Simulation summary

formula  symmetry  method  result
MnFe2Pd3  P4/mmm, no. 123  DFT-PBE  unit cell volume (6 atoms) 85.33 Å³; volume per atom 14.22 Å³
Ag2ZnSnS4  Pmc21  DFT-r2SCAN  unit cell volume 369.7 Å³; number of atoms in the cell 16; volume per atom 23.11 Å³
Cu8Si  I4/mmm, no. 139  PET-OMat-S (machine-learned potential)  unit cell volume 213.4 Å³; number of atoms in the cell 18; volume per atom 11.86 Å³
Ti3Fe3Sn2  P-6m2, no. 187  MACE-MPA-0 (machine-learned potential)  unit cell volume 129.6 Å³; number of atoms in the cell 8
Heusler ZrCo2Sn  -  DFT-PBEsol  unit cell volume (Z = 4) 238.6 Å³
LiRhGe  P4/nmm, no. 129  DFT-r2SCAN  unit cell volume (6 atoms) 100.1 Å³
rock-salt LaTe  Fm-3m  PET-OMat-S (machine-learned potential)  unit cell volume (8 atoms) 272.5 Å³
hcp zinc  -  DFT-PBEsol  unit cell volume (2 atoms) 28.15 Å³; volume per atom 14.08 Å³
NiAg  Pmma, no. 51  DFT-PBEsol  unit cell volume 53.98 Å³; number of formula units Z 2
LiV2O3(OH)  P2_1/m, no. 11  r²SCAN+U+rVV10  unit cell volume (Z = 2) 145.0 Å³
Nb4CoP  P4/mcc, no. 124  DFT-PBEsol  unit cell volume 182.6 Å³; number of formula units Z 2; volume per atom 15.22 Å³
Ti2Cu4Ni2B  I4/mmm, no. 139  r²SCAN+rVV10  unit cell volume 211.8 Å³; number of formula units Z 2; volume per atom 11.77 Å³
BaGeS3  P21/c  r²SCAN+rVV10  unit cell volume 1060 Å³; number of atoms in the cell 40
Rb2Ga2SiGe  P-6m2, no. 187  SCAN  unit cell volume 176.8 Å³; number of atoms in the cell 6
FeInIrO6  P3, no. 143  r²SCAN+U  unit cell volume 203.6 Å³; number of atoms in the cell 18
half-Heusler TiNiSb  -  BEEF-vdW  unit cell volume 213.4 Å³; number of formula units Z 4; volume per atom 17.78 Å³
KNiGaF6  Imma, no. 74  PBE+U  unit cell volume (36 atoms) 546.1 Å³
SrPbZnWO6  I-4, no. 82  DFT-PBEsol  unit cell volume 249.6 Å³; number of formula units Z 2; volume per atom 12.48 Å³
Ba3Au3Zn  Imm2, no. 44  DFT-r2SCAN  unit cell volume 443.8 Å³; number of formula units Z 2
NaYRh6B4  P6/mmm, no. 191  DFT-r2SCAN  unit cell volume 153.7 Å³; number of formula units Z 1; volume per atom 12.81 Å³
brownmillerite-type Sr2Fe2O5  Ima2, no. 46  DFT-r2SCAN  unit cell volume 485.3 Å³; number of formula units Z 4
ordered Cd0.5Zn0.5S  P3m1, no. 156  DFT-PBEsol  unit cell volume 87.84 Å³; number of atoms in the cell 4
NiCuAl6  P-6m2, no. 187  DFT (LDA)  unit cell volume 116.2 Å³; number of atoms in the cell 8
Rb2CuI3  C2/c, no. 15  r²SCAN+rVV10  unit cell volume 944.6 Å³; number of atoms in the cell 24
ScZr2In  P4/mmm, no. 123  r²SCAN+rVV10  unit cell volume 88.80 Å³; number of atoms in the cell 4
Zn6InSn  P-6m2, no. 187  DFT-PBEsol  unit cell volume (Z = 1) 139.2 Å³
Ni3Sn2Bi2  C2/m, no. 12  DFT-PBEsol  unit cell volume (14 atoms) 264.9 Å³
In14CrGe6S28  P-1  r²SCANh  unit cell volume 1120 Å³; number of formula units Z 1
YTiZr6  P-6m2  MACE-MPA-0 (machine-learned potential)  unit cell volume 186.6 Å³; number of atoms in the cell 8
WSSe  P3m1, no. 156  PET-OMat-S+D3(BJ) (machine-learned potential)  unit cell volume 168.5 Å³; number of atoms in the cell 9
In2SbAs  P-4m2  PET-OMat-S (machine-learned potential)  unit cell volume 132.2 Å³; number of formula units Z 1
CsRb2BP2  C2/c, no. 15  r²SCAN+rVV10  unit cell volume 796.3 Å³; number of atoms in the cell 24